First-principles data

With r2SCAN+rVV10, we obtain for orthorhombic FeZr$_6$Cl$_{14}$ (Cmce) a phonon contribution to the entropy (T = 50 K) of 74 J/(mol K), a phonon contribution to the entropy (T = 100 K) of 220 J/(mol K), a phonon contribution to the entropy (T = 200 K) of 481 J/(mol K), a phonon contribution to the entropy (T = 298 K) of 668 J/(mol K), a phonon contribution to the entropy (T = 600 K) of 1016 J/(mol K) and a phonon contribution to the entropy (T = 1000 K) of 1281 J/(mol K).
With PBEsol+DMFT, we obtain for orthorhombic Mo$_2$VSnS$_8$ (Imm2) a Sommerfeld coefficient γ of 32.22 mJ/(mol K²).
With r2SCAN+rVV10, we obtain for monoclinic tantalum triselenide (TaSe3) (P2$_1$/m) an energy above the convex hull of 40 meV per atom, a cohesive energy per atom of 4.83 eV/atom, a DOS at E$_F$ of 0.24 per eV per atom, a γ$_{bare}$ of 2.24 mJ/(mol K²), a crystal density of 8.13 g/cc and an energy of formation including the spin-orbit interaction of -0.718 eV/atom.
Calculations on tetragonal Ca$_2$Pd$_3$InGe$_4$ (P$\bar{4}$m2) with r²SCAN yield an energy above the convex hull of 56 meV per atom, a cohesive energy per atom of 4.05 eV/atom, a DOS at E$_F$ of 0.43 per eV per atom, a γ$_{bare}$ of 10.2 mJ/(mol K²) and a crystal density of 6.79 g/cc.